{"compound": "Ba2SrUO6", "space_group": "Fm-3m, no. 225", "method": "r2SCAN shifted to the HSE06 gap + SOC", "onset of direct absorption at 10 per μm [eV]": 5.69, "direct absorption at 589 nm [per μm]": 0.00, "efficiency of an ideal solar cell 0.5 μm thick by direct absorption [%]": 0.0}
{"compound": "CsAgCo2Cl8", "space_group": "P1, no. 1", "method": "r2SCAN+U+rVV10 shifted to the HSE06 gap", "onset of direct absorption at 10 per μm [eV]": 1.72, "efficiency of an ideal solar cell 0.5 μm thick by direct absorption [%]": 28.5}